Computed values

Calculations on free carriers (electrons) in CdAg2O4 (space group I4_1/amd, #141) with HSE06 + SOC yield a largest ratio of power factor to scattering time at room temperature of 19 ×10¹⁰ W/(m K² s), a largest ratio of power factor to scattering time at 600 K of 39 ×10¹⁰ W/(m K² s) and a largest ratio of power factor to scattering time at 900 K of 62 ×10¹⁰ W/(m K² s).
Calculations on holes in CuCsS4 (space group P2_12_12_1, #19) with HSE06 + SOC (remark: The holes are so heavy that they may hop rather than move in bands, which the calculation assumes) yield a Seebeck coefficient at room temperature and a carrier concentration of 1e+18 cm⁻³ of 732 μV/K, a Seebeck coefficient at room temperature and a carrier concentration of 1e+19 cm⁻³ of 534 μV/K, a Seebeck coefficient at room temperature and a carrier concentration of 1e+20 cm⁻³ of 337 μV/K and a Seebeck coefficient at room temperature and a carrier concentration of 1e+21 cm⁻³ of 147 μV/K.
With HSE, we obtain for C15H8O7S (space group P-1, #2) a theoretical minimum direct band gap of 2.27 eV and a theoretical band gap in the presence of spin-orbit coupling of 2.22 eV.
Calculations on InIr4Ti5 (space group P4/mmm, #123) with r²SCAN yield a Ti–Ir nearest-neighbor distance of 2.64 Å and a smallest indium–indium separation d_min of 2.93 Å.